Al4O7Sr in C2/c, No. 15
functional: r2SCAN
shear modulus: 53 GPa
Young's modulus: 137 GPa

double perovskite IrNiO6Sr2 in P2_1/c, No. 14
functional: r2SCAN+U
shear modulus: 62.0 GPa
Young's modulus: 164 GPa
Poisson ratio: 0.32
density: 7.12 g/cm³
hydrostatic bulk modulus: 150 GPa
universal anisotropy index: 0.15

Sn2TaNbS4 in P-6m2
functional: r2SCAN
shear modulus: 33.1 GPa
Young's modulus: 87.0 GPa
Poisson ratio: 0.31
density: 6.30 g/cm³
hydrostatic bulk modulus: 78.0 GPa
universal anisotropy index: 4.5

antiperovskite CInNd3
functional: r2SCAN
shear modulus: 50 GPa
Young's modulus: 119 GPa